Computed values

Crystal; Symmetry; Method; Remark; Formation energy [eV atom⁻¹]
Cd3Hg5S4Se4; No. 156; DFT-LDA; doubtful: it includes the strain energy of another functional's geometry; -0.3